Calculated properties

At the PET-OMAD-S (machine-learned potential) level, Sn₂Be₂SSe₃ (P3m1, trigonal) shows a unit cell volume of 186.8 Å³ and a number of formula units Z of 1.
According to HSEsol+SOC, IrAgCuGa (F4̄3m, cubic) has a unit cell volume (Z = 4) of 220.8 Å³.
According to DFT (r2SCAN), La₂CrB₁₀ (Pbam, orthorhombic) has a volume of the unit cell (26 atoms) of 281.8 Å³.
At the DFT-PBE level, AgCoOS (R3m, rhombohedral) shows a unit cell volume (hexagonal axes) of 159.1 Å³, a number of atoms in the cell of 12 and a volume per atom of 13.26 Å³.